Calculated properties

[r2SCAN+U] WBO3 in R-3c: unit cell volume (hexagonal axes, 30 atoms) = 306.6 Å³
[PET-OMat-S (machine-learned potential)] ScP in Pm-3m: unit cell volume (Z = 1) = 35.34 Å³
[PET-OMAD-S (machine-learned potential)] In₃As₂Sb in Cmc2₁: unit cell volume (Z = 4) = 726.7 Å³
[r²SCAN] β-CdP₂ in P4₃2₁2: unit cell volume (24 atoms) = 560.9 Å³